| crystal | space group | functional | result |
|---|---|---|---|
| tetragonal Co3Al2Si | #123 | DFT (r2SCAN) | unit-cell volume (Z = 1) 66.09 Å³ |
| tetragonal Cs2Rb2KF5 | #84 | DFT (r2SCAN) | volume of the conventional unit cell 472.0 Å³; number of formula units Z 2 |
| Fr2PdCl5 | P4/mmm | r2SCAN+rVV10 | unit cell volume (Z = 1) 267.2 Å³ |
| orthorhombic Hf2Ti2CN3 | #65 | DFT-PBEsol | conventional cell volume (16 atoms) 170.9 Å³ |
| orthorhombic IrSbFe2O6 | #36 | PBE+U | unit cell volume 660.0 Å³; number of atoms in the cell 40 |
| monoclinic LiCa3AlAs2S2 | #14 | r2SCAN+rVV10 | cell volume (Z = 4) 783.7 Å³ |
| ZrTaSi2 | R-3m | DFT-PBEsol | cell volume (hexagonal axes) 212.9 Å³; number of formula units Z 3 |
| orthorhombic LaNiCd | #63 | DFT (r2SCAN) | cell volume (Z = 4) 269.8 Å³ |
| Cd3SnS4 | I-42m | PET-OMat-S (machine-learned potential) | volume of the unit cell 449.9 Å³; number of formula units Z 2 |
| MoSb | P-6m2 | DFT (r2SCAN) | unit cell volume 39.48 Å³; number of atoms in the cell 2; volume per atom 19.74 Å³ |
| tetragonal YSc2NbN4 | #139 | DFT (r2SCAN) | unit-cell volume 189.8 Å³; number of formula units Z 2; volume per atom 11.86 Å³ |
| rhombohedral Sc2AsS | #166 | DFT (r2SCAN) | conventional cell volume (hexagonal axes) 229.6 Å³; number of atoms in the cell 12 |